Computed values

[PBEsol] Ir1 Nb1 in No. 123, point defect Ti_Nb, 1 in 16: D(E) averaged from about 0.4 eV below to about 0.4 eV above EF = 0.847 states/eV per atom
[PBEsol] Al1 C4 Mo6 Ru1 in No. 187, on the lattice of Ti6RuAlC4: D(E) averaged from about 0.4 eV below to about 0.4 eV above EF = 0.649 states/eV per atom
[PBEsol] Fe2CoAl in F-43m, Si substituting for Al, 1 in 8: D(E) averaged from about 0.4 eV below to about 0.4 eV above EF = 0.817 states/eV per atom, net μ_spin per cell = 37.88 Bohr magnetons, largest on-site spin moment = 2.595 Bohr magnetons
[HSE06] O1 Zr3 in No. 182, point defect Mo_Zr, 1 in 18: D(E) averaged from about 0.4 eV below to about 0.4 eV above EF = 0.465 states/eV per atom